Simulation summary

Within r2SCAN meta-GGA, a-Al₂O₃ covered by largely disordered Pt₃Tl, interfacial oxygen 2 nm⁻² (remark: a learned potential made the glass; this method failed its lab check) is found to have an effective work function of 5.577 eV.

Within r2SCAN meta-GGA, NbW₅ [Cmmm] is found to have a niobium 4d density of states at the Fermi energy per eV per niobium atom of 0.36 and a tungsten 5d density of states at the Fermi energy per eV per tungsten atom of 0.29.

Within r2SCAN+rVV10, TaW₂Se₄S₂ [R3m] is found to have an occupied S 3p band center relative to the Fermi level of -3.37 eV.

titanite-type CaSi₂O₅ was studied in r2SCAN meta-GGA, where its avg. Bader vol. (Ca) equals 11.0 Å3, its avg. Bader vol. (Si) equals 2.7 Å3 and its avg. Bader vol. (O) equals 12.8 Å3.

V6Mo3MnCr2 [Cmmm] was studied in DFT (PBEsol), where its longitudinal wave speed cL in a polycrystal equals 6.635 km s⁻¹, its shear sound speed (polycrystalline) equals 3.226 km s⁻¹ and its Debye temperature from elastic constants equals 460.0 K.

Zr4SnSiC2 [P-6m2] was studied in r2SCAN meta-GGA, where its K0 equals 147 GPa.

A (131) slab of Ir₂AuZn₃ [Cmmm] (Ir₂AuZn₃ termination above Ir₂AuZn₃) was studied in r2SCAN meta-GGA, where its work function Φ equals 5.0 eV.

K₄BiPu₃Se₈ [R-3m] was studied in r2SCAN+rVV10, where its mean net atomic charge of K from Bader analysis equals 0.80 e, its mean net atomic charge of Bi from Bader analysis equals 1.20 e, its mean net atomic charge of Pu from Bader analysis equals 1.74 e and its mean net atomic charge of Se from Bader analysis equals -1.20 e.

Within r2SCAN meta-GGA, Ca₃PdGa₃ [C2/m] is found to have a hyperbolic spectral bandwidth Δ(ħω) of 0.00 eV and an average interband ε₂ between 800 and 2500 nm of 33.

ordered Ba₀.₅Ca₀.₅CrO₄ [P-3m1] was studied in r2SCAN meta-GGA, where its first-order pressure coefficient of the electronic gap equals 4.9 meV/GPa, its calculated band-gap deformation potential dE_g/d ln V equals -0.27 eV, its calculated change in the smallest direct energy gap per unit volumetric strain equals -0.27 eV and its bulk modulus under hydrostatic loading equals 55.0 GPa.

RhCo₂Sn [P4/mmm] was studied in r2SCAN+rVV10, where its volume per atom equals 14 Å³/atom.

Within r2SCAN meta-GGA, La₂YAl₂ [Immm] is found to have an elastic stiffness constant C44 of 10.3 GPa, an elastic stiffness constant C55 of 36.9 GPa and an elastic stiffness constant C66 of 38.4 GPa.